First-principles data

crystal & space group & case & method & remark & result \\
\hline
Ca$_{2}$Mn$_{12}$As$_{7}$ & P$\bar{6}$ & - & r²SCAN & - & states at the Fermi level per eV per atom of its element (Ca 3d) 0.25; states at the Fermi level per eV per atom of its element (Mn 3d) 0.52; states at the Fermi level per eV per atom of its element (As 4s) 0.010; states at the Fermi level per eV per atom of its element (As 4p) 0.10 \\
MgBe$_{2}$Te$_{3}$ & Cc & - & HISS & - & theoretical band gap 3.01 eV \\
LaRhS & P-6m2 & - & r²SCAN & - & colour CIELAB (L*) 74; colour CIELAB (a*) -1; colour CIELAB (b*) 7; colour CIELAB (C*) 7 \\
Cu$_{2}$HgSnSe$_{2}$Te$_{2}$ & Fmm2 & - & GGA-PBEsol & - & lowest optical phonon at the zone centre (negative if imaginary) 33.59 cm⁻¹; mean lattice thermal conductivity at 300 K 2.118 W/(m K); mean lattice thermal conductivity at 300 K with a single isotope of each element 2.129 W/(m K) \\
Cu2CdSiSe4 & Pmn21 & interstitial H, in the growth that favours it most & r2SCAN with HSE06 band edges & - & formation energy with Fermi level in mid gap 1.83 eV \\
Ac$_{2}$ClF$_{5}$ & Immm & - & r²SCAN & - & volume 19.3 Å³/atom \\
Ti$_{2}$GeC & R$\bar{3}$m & - & HSE & - & volume 13.2 Å³/atom \\
Ge$_{5}$C & P2$_{1}$ & - & r²SCAN & without LO-TO splitting & highest zone-center phonon frequency 544 cm-1 \\
SrAu2O4 & I41/a & O vacancy, in equilibrium with the phases into which the crystal would decompose & r2SCAN with HSE06 band edges & - & formation energy with Fermi level in mid gap 1.34 eV \\
RbLiCoBr$_{4}$ & P2$_{1}$/m & - & r2SCAN+U+rVV10 & - & Curie Weiss temperature -7.2 K \\
CaIrGe3 & Pm-3n & - & r²SCAN & - & theoretical band gap 0.00 eV \\
USnBr$_{6}$ & P$\bar{1}$ & - & r2SCAN+rVV10 & - & bulk over shear modulus 2.35; longitudinal sound speed 1.85 km/s; transverse sound speed 0.97 km/s; mean sound speed 1.08 km/s; Debye temperature 97 K; minimum lattice thermal conductivity 0.19 W/(m K) \\